Simulation summary

| Crystal | Symmetry | Functional | Result |
|---|---|---|---|
| monoclinic LiPuNb2N4 | #10 | r²SCAN | nearest neighbours (Nb–N) 2.15 Å; nearest neighbours (Li–N) 2.25 Å; nearest neighbours (Pu–N) 2.32 Å |
| hexagonal Ba2LaAg6 | #191 | r²SCAN | nearest neighbours (Ag–Ag) 2.76 Å; nearest neighbours (La–Ag) 3.44 Å; nearest neighbours (Ba–Ag) 3.48 Å |
| LaPSe | Pnma | r2SCAN+rVV10 | nearest neighbours (P–P) 2.24 Å; nearest neighbours (La–Se) 2.97 Å |
| Fe5NiRh6 | Cmmm | r²SCAN | nearest neighbours (Fe–Rh) 2.56 Å; nearest neighbours (Ni–Rh) 2.60 Å |
| triclinic Au8ZnAl2 | #2 | r²SCAN | nearest neighbours (Au–Al) 2.55 Å; nearest neighbours (Au–Zn) 2.70 Å |
| monoclinic EuHAsO4 | #13 | r²SCAN | nearest neighbours (H–O) 1.20 Å; nearest neighbours (As–O) 1.67 Å; nearest neighbours (Eu–O) 2.53 Å |
| monoclinic CsPbPuCl6 | #5 | r2SCAN+U | nearest neighbours (Pu–Cl) 2.73 Å; nearest neighbours (Pb–Cl) 2.89 Å; nearest neighbours (Cs–Cl) 3.51 Å |
| Zr5Zn4Ga | P4/mmm | r²SCAN | nearest neighbours (Zr–Zn) 2.85 Å; nearest neighbours (Zr–Ga) 2.92 Å |
| monoclinic Fe2Ni8In | #12 | r²SCAN | nearest neighbours (Ni–Ni) 2.40 Å; nearest neighbours (Fe–Ni) 2.43 Å; nearest neighbours (Ni–In) 2.59 Å |
| monoclinic C10H10Cu3N4O12 | #14 | r2SCAN+rVV10 | nearest neighbours (O–H) 0.98 Å; nearest neighbours (C–H) 1.08 Å; nearest neighbours (C–O) 1.24 Å; nearest neighbours (N–N) 1.32 Å; nearest neighbours (C–N) 1.36 Å; nearest neighbours (Cu–O) 1.93 Å |
| tetragonal Fr2SeBr4 | #139 | r2SCAN+rVV10 | nearest neighbours (Se–Br) 2.62 Å; nearest neighbours (Fr–Br) 3.72 Å |
| monoclinic Ba2Au6InAl | #12 | r²SCAN | nearest neighbours (Au–Al) 2.53 Å; nearest neighbours (Au–In) 2.71 Å; nearest neighbours (Ba–Au) 3.50 Å |
| orthorhombic NaLiCe2S4 | #74 | r²SCAN | nearest neighbours (Ce–S) 2.85 Å; nearest neighbours (Li–S) 2.91 Å; nearest neighbours (Na–S) 2.93 Å |
| C14H14N2NiO5S2 | P-1 | r2SCAN+rVV10 | nearest neighbours (Ni–O) 2.03 Å |
| monoclinic Cs2ZnFe3F12 | #12 | r2SCAN+U | nearest neighbours (Fe–F) 1.92 Å; nearest neighbours (Zn–F) 1.99 Å; nearest neighbours (Cs–F) 3.12 Å |
| AgAlSiTe4 | I-4 | r2SCAN+rVV10 | nearest neighbours (Si–Te) 2.53 Å; nearest neighbours (Al–Te) 2.64 Å; nearest neighbours (Ag–Te) 2.78 Å |
| rhombohedral K3Mn2I8 | #166 | r2SCAN+U+rVV10 | nearest neighbours (Mn–I) 2.64 Å; nearest neighbours (K–I) 3.34 Å |
| tetragonal La2CoAl8 | #123 | r²SCAN | nearest neighbours (Co–Al) 2.51 Å; nearest neighbours (Al–Al) 2.56 Å; nearest neighbours (La–Al) 3.06 Å |
| triclinic GdVO3 | #2 | r2SCAN+U | nearest neighbours (V–O) 1.98 Å; nearest neighbours (Gd–O) 2.22 Å |
| monoclinic Sc4GeBiTe2 | #10 | r2SCAN+rVV10 | nearest neighbours (Sc–Ge) 2.73 Å; nearest neighbours (Sc–Bi) 2.90 Å; nearest neighbours (Sc–Te) 2.92 Å |
| hexagonal TiFeP | #189 | r²SCAN | nearest neighbours (Fe–P) 2.31 Å; nearest neighbours (Ti–P) 2.53 Å |
| Na2Li2CoTeO6 | C2 | r2SCAN+U | nearest neighbours (Te–O) 1.94 Å; nearest neighbours (Co–O) 2.08 Å; nearest neighbours (Li–O) 2.09 Å; nearest neighbours (Na–O) 2.28 Å |
| monoclinic Na3AgF7 | #8 | r²SCAN | nearest neighbours (Ag–F) 1.93 Å; nearest neighbours (Na–F) 2.12 Å |
| orthorhombic RuI2Cl2 | #65 | r2SCAN+rVV10 | nearest neighbours (Ru–Cl) 2.36 Å; nearest neighbours (Ru–I) 2.68 Å |